compound, method, remark, electronic permittivity of the film along the normal
Ca(OH)2(0001) (P-3m1) deposited on Pd(111) (Fm-3m), r2SCAN+rVV10, this method missed its lab check, 2.49
ZrO2(111) (Fm-3m) (distorted by relaxation) deposited on Mo2N(001) (I41/amd), r2SCAN+rVV10, this method missed its lab check, 5.25